{"formula": "La₂Ni₄Ge₃Sb", "sg": "P4mm", "xc": "r²SCAN", "energy above the ground-state hull [meV per atom]": 40, "cohesive energy (E_coh) [eV/atom]": 4.77, "N(EF) [per eV per atom]": 0.68, "bare electronic specific heat coefficient γ [mJ/(mol K²)]": 16.1, "volumetric mass density [g/cm3]": 7.80, "heat of formation with spin-orbit effects included [eV/atom]": -0.704}
{"formula": "HoNiIn", "sg": "P6̄2m", "xc": "r²SCAN", "energy above the ground-state hull [meV per atom]": 5, "N(EF) [per eV per atom]": 0.87, "bare electronic specific heat coefficient γ [mJ/(mol K²)]": 6.15, "volumetric mass density [g/cm3]": 9.56}
{"formula": "CrSnRuO₆", "sg": "P4₂nm", "xc": "r2SCAN+U", "S_vib(50 K) [J/(mol K)]": 4.5, "S_vib(100 K) [J/(mol K)]": 26.1, "S_vib(200 K) [J/(mol K)]": 87.3, "S_vib(298 K) [J/(mol K)]": 144.9, "S_vib(600 K) [J/(mol K)]": 276.3, "S_vib(1000 K) [J/(mol K)]": 384.3}
{"formula": "YInSi₂O₇", "sg": "C2", "xc": "PET-OMAD-S (machine-learned potential)", "average linear thermal expansion coefficient at 300 K [×10⁻⁶ K⁻¹]": 1.536, "Grüneisen γ(300 K)": 0.278, "isobaric heat capacity at 300 K [J/(mol K)]": 190.7, "entropy at 298.15 K [J/(mol K)]": 188.9}
{"formula": "V₂CGe", "sg": "P6₃/mmc", "xc": "PBEsol+DMFT", "linear specific heat coefficient γ [mJ/(mol K²)]": 8.096, "experimental value": "Sommerfeld coefficient 19 mJ/(mol K²) (MAX phase, low-temperature heat capacity)"}
{"formula": "SrCoNiP₂ (100) surface", "sg": "I4̄m2", "case": "5.7 Å film", "xc": "PBEsol+DMFT", "linear specific heat coefficient γ [mJ/(mol K²)]": 9.160}
{"formula": "PtGaO₄", "sg": "I4₁md", "xc": "r²SCAN", "S_vib(50 K) [J/(mol K)]": 4.2, "S_vib(100 K) [J/(mol K)]": 21.0, "S_vib(200 K) [J/(mol K)]": 61.8, "S_vib(298 K) [J/(mol K)]": 99.6, "S_vib(600 K) [J/(mol K)]": 186.0, "S_vib(1000 K) [J/(mol K)]": 258.0}
{"formula": "a-Si–Mg–B–O–N (28.4 at.% Si, 10.9 at.% Mg, 2.5 at.% B, 32 at.% O and 26.2 at.% N)", "xc": "r2SCAN+rVV10", "remark": "a learned potential made the glass", "vibrational entropy at 300 K [k_B per atom]": 1.54, "zero-point vibrational energy [meV per atom]": 102}